When Sb<sub>As</sub> in stibioclaudetite (SbAsO<sub>3</sub>) is calculated with r²SCAN+rVV10 with HSE06 band edges, the number of singly occupied orbitals in the 0 charge state is 0.00, the number of singly occupied orbitals in the -2 charge state is 0.00 and the number of singly occupied orbitals in the -3 charge state is 1. We ran r²SCAN with HSE06 band edges on Al<sub>Ti</sub> in pseudobrookite-type magnesium dititanate and found that its number of singly occupied orbitals in the +2 charge state is 1, its number of singly occupied orbitals in the +1 charge state is 0.00 and its number of singly occupied orbitals in the -1 charge state is 0.00. When Y<sub>Si</sub> in β-trisilicon tetranitride is calculated with r²SCAN with HSE06 band edges, the number of singly occupied orbitals in the 0 charge state is 1 and the number of singly occupied orbitals in the -1 charge state is 0.00. We ran r²SCAN+rVV10 with HSE06 band edges on Va<sub>Ga</sub> in CdGaSbSe (R3m, rhombohedral) (remark: further charges may be stable) and found that its number of singly occupied orbitals in the +1 charge state is 0.00, its number of singly occupied orbitals in the -1 charge state is 0.00 and its number of singly occupied orbitals in the -2 charge state is 1. We ran r²SCAN with HSE06 band edges on Co<sub>Si</sub> in 4H-carborundum (site 2b at 1/3 2/3 0.25) and found that its number of singly occupied orbitals in the +1 charge state is 0.00, its number of singly occupied orbitals in the 0 charge state is 1, its number of singly occupied orbitals in the -1 charge state is 2 and its number of singly occupied orbitals in the -2 charge state is 3. We ran r²SCAN with HSE06 band edges on O<sub>i</sub> in dibarium germanate (P2<sub>1</sub>/c, monoclinic) and found that its number of singly occupied orbitals in the +2 charge state is 0.00, its number of singly occupied orbitals in the +1 charge state is 1, its number of singly occupied orbitals in the 0 charge state is 0.00, its number of singly occupied orbitals in the -1 charge state is 1 and its number of singly occupied orbitals in the -2 charge state is 0.00. We ran r²SCAN with HSE06 band edges on Si<sub>i</sub> in Cu<sub>2</sub>SiS<sub>3</sub> (Cmc2<sub>1</sub>, orthorhombic) and found that its number of singly occupied orbitals in the +2 charge state is 0.00, its number of singly occupied orbitals in the 0 charge state is 0.00, its number of singly occupied orbitals in the -1 charge state is 1 and its number of singly occupied orbitals in the -2 charge state is 0.00. We ran r²SCAN with HSE06 band edges on a vanadium dopant on a gallium site in GaAlF<sub>6</sub> (R-3, rhombohedral) and found that its number of singly occupied orbitals in the +2 charge state is 0.00, its number of singly occupied orbitals in the +1 charge state is 1, its number of singly occupied orbitals in the 0 charge state is 2 and its number of singly occupied orbitals in the -1 charge state is 3. When Va<sub>N</sub> in CaGeN<sub>2</sub> (I-42d, tetragonal) is calculated with r²SCAN with HSE06 band edges (remark: The perfect crystal gains by a distortion that a defect or a carrier set off in another calculation, so it is probably unstable at 0 K, and these numbers are for the undistorted form), the number of singly occupied orbitals in the +3 charge state is 0.00, the number of singly occupied orbitals in the +2 charge state is 1, the number of singly occupied orbitals in the +1 charge state is 0.00, the number of singly occupied orbitals in the 0 charge state is 1 and the number of singly occupied orbitals in the -1 charge state is 0.00. When interstitial Si in chalcopyrite MgSiP2 (I-42d) is calculated with r²SCAN with HSE06 band edges (remark: further charges may be stable), the number of singly occupied orbitals in the +3 charge state is 1, the number of singly occupied orbitals in the +2 charge state is 0.00 and the number of singly occupied orbitals in the 0 charge state is 0.00. When Va<sub>Zr</sub> in zirconium oxide (P4<sub>2</sub>/nmc, tetragonal) is calculated with r²SCAN with HSE06 band edges, the number of singly occupied orbitals in the +4 charge state is 0.00, the number of singly occupied orbitals in the +2 charge state is 0.00, the number of singly occupied orbitals in the +1 charge state is 1 and the number of singly occupied orbitals in the -4 charge state is 0.00. When W<sub>Ta</sub> in tri-alpha-PbO2-type zinc tantalate (site 4c at 0 0.44 0.25) is calculated with r²SCAN with HSE06 band edges, the number of singly occupied orbitals in the +1 charge state is 0.00 and the number of singly occupied orbitals in the 0 charge state is 1. When N on S's site in HfS3 (P21/m) (site 2e at 0.62 0.25 0.83) is calculated with r²SCAN+rVV10 with HSE06 band edges, the number of singly occupied orbitals in the +1 charge state is 0.00, the number of singly occupied orbitals in the 0 charge state is 1 and the number of singly occupied orbitals in the -1 charge state is 0.00. When Cr<sub>Mg</sub> in MgCdZn<sub>2</sub>Se<sub>4</sub> (I-42m, tetragonal) is calculated with r²SCAN+rVV10 with HSE06 band edges, the number of singly occupied orbitals in the +2 charge state is 2, the number of singly occupied orbitals in the +1 charge state is 3, the number of singly occupied orbitals in the 0 charge state is 4 and the number of singly occupied orbitals in the -1 charge state is 5. We ran r²SCAN with HSE06 band edges on N<sub>i</sub> in trihafnium tetranitride (C2/m, monoclinic) (remark: further charges may be stable) and found that its number of singly occupied orbitals in the +3 charge state is 0.00, its number of singly occupied orbitals in the +2 charge state is 1, its number of singly occupied orbitals in the 0 charge state is 1 and its number of singly occupied orbitals in the -1 charge state is 0.00. We ran r²SCAN with HSE06 band edges on Va<sub>O</sub> in CaAg<sub>2</sub>O<sub>4</sub> (I4<sub>1</sub>/a, tetragonal) and found that its number of singly occupied orbitals in the +2 charge state is 0.00, its number of singly occupied orbitals in the +1 charge state is 1, its number of singly occupied orbitals in the 0 charge state is 0.00 and its number of singly occupied orbitals in the -1 charge state is 1. When Ba on In's site in ZnInGaO4 (R3m) is calculated with r²SCAN with HSE06 band edges (remark: further charges may be stable), the number of singly occupied orbitals in the 0 charge state is 1 and the number of singly occupied orbitals in the -1 charge state is 0.00. When N<sub>O</sub> in rhodium sesquioxide(II) (site 8d at 0.15 0.11 0.39) is calculated with r²SCAN with HSE06 band edges, the number of singly occupied orbitals in the 0 charge state is 1 and the number of singly occupied orbitals in the -1 charge state is 0.00. When Al<sub>Sn</sub> in Ca<sub>2</sub>PtSnO<sub>6</sub> (P2<sub>1</sub>/c, monoclinic) is calculated with r²SCAN with HSE06 band edges (remark: further charges may be stable), the number of singly occupied orbitals in the 0 charge state is 1 and the number of singly occupied orbitals in the -1 charge state is 0.00. When Al<sub>Zn</sub> in columbite-type zinc metavanadate is calculated with r²SCAN with HSE06 band edges (remark: further charges may be stable), the number of singly occupied orbitals in the +1 charge state is 0.00 and the number of singly occupied orbitals in the 0 charge state is 1. When Va<sub>Mo</sub> in W<sub>2</sub>MoSe<sub>6</sub> (P-6m2, hexagonal) is calculated with r²SCAN+rVV10 with HSE06 band edges, the number of singly occupied orbitals in the -1 charge state is 3. We ran r²SCAN with HSE06 band edges on C<sub>Sb</sub> in half-Heusler titanium cobalt antimonide and found that its number of singly occupied orbitals in the +3 charge state is 0.00, its number of singly occupied orbitals in the +1 charge state is 0.00, its number of singly occupied orbitals in the 0 charge state is 1 and its number of singly occupied orbitals in the -1 charge state is 0.00. We ran r²SCAN+rVV10 with HSE06 band edges on Cl<sub>O</sub> in TiSnO<sub>3</sub> (P2<sub>1</sub>/m, monoclinic) (site 2e at 0.81 0.25 0.33) and found that its number of singly occupied orbitals in the +1 charge state is 0.00, its number of singly occupied orbitals in the 0 charge state is 1 and its number of singly occupied orbitals in the -1 charge state is 0.00. When Cd vacancy in Mg2CdZnSe4 (I-42m) is calculated with r²SCAN+rVV10 with HSE06 band edges, the number of singly occupied orbitals in the +2 charge state is 0.00, the number of singly occupied orbitals in the -1 charge state is 1 and the number of singly occupied orbitals in the -2 charge state is 0.00. We ran r²SCAN+rVV10 with HSE06 band edges on O<sub>S</sub> in Cs<sub>2</sub>Ni<sub>3</sub>S<sub>4</sub> (P6<sub>3</sub>/mmc, hexagonal) (site 4e at 0 0 0.15) and found that its number of singly occupied orbitals in the +1 charge state is 1 and its number of singly occupied orbitals in the 0 charge state is 0.00. When Ti<sub>Te</sub> in Bi<sub>6</sub>Ti<sub>3</sub>TeO<sub>18</sub> (P1, triclinic) is calculated with r²SCAN with HSE06 band edges (remark: further charges may be stable), the number of singly occupied orbitals in the +1 charge state is 1 and the number of singly occupied orbitals in the -2 charge state is 0.00. We ran r²SCAN with HSE06 band edges on C on O's site in Ba3P6O6N8 (P-3) (remark: further charges may be stable) and found that its number of singly occupied orbitals in the -2 charge state is 0.00. When S<sub>F</sub> in rutile magnesium difluoride is calculated with r²SCAN with HSE06 band edges (remark: further charges may be stable), the number of singly occupied orbitals in the +3 charge state is 0.00, the number of singly occupied orbitals in the +1 charge state is 0.00, the number of singly occupied orbitals in the 0 charge state is 1 and the number of singly occupied orbitals in the -1 charge state is 0.00. When Va<sub>Ti</sub> in CaTi<sub>2</sub>O<sub>5</sub> (Pbam, orthorhombic) (site 4e at 0 0 0.24) is calculated with r²SCAN with HSE06 band edges (remark: further charges may be stable), the number of singly occupied orbitals in the +4 charge state is 2, the number of singly occupied orbitals in the +3 charge state is 1, the number of singly occupied orbitals in the +2 charge state is 0.00, the number of singly occupied orbitals in the 0 charge state is 0.00, the number of singly occupied orbitals in the -2 charge state is 0.00 and the number of singly occupied orbitals in the -4 charge state is 0.00. When N<sub>O</sub> in anti-CdCl2-type cesium monoxide is calculated with r²SCAN+rVV10 with HSE06 band edges, the number of singly occupied orbitals in the +2 charge state is 1 and the number of singly occupied orbitals in the 0 charge state is 1. We ran r²SCAN+rVV10 with HSE06 band edges on Va<sub>H</sub> in C<sub>17</sub>H<sub>17</sub>ClN<sub>2</sub>O<sub>3</sub> (P-1, triclinic) (site 2i at 0.14 0.57 0.31) (remark: further charges may be stable) and found that its number of singly occupied orbitals in the +1 charge state is 0.00 and its number of singly occupied orbitals in the 0 charge state is 1. We ran r²SCAN+rVV10 with HSE06 band edges on Cd<sub>i</sub> in MgCd<sub>2</sub>Te<sub>3</sub> (Cc, monoclinic) (remark: further charges may be stable) and found that its number of singly occupied orbitals in the +2 charge state is 0.00, its number of singly occupied orbitals in the +1 charge state is 1 and its number of singly occupied orbitals in the 0 charge state is 0.00.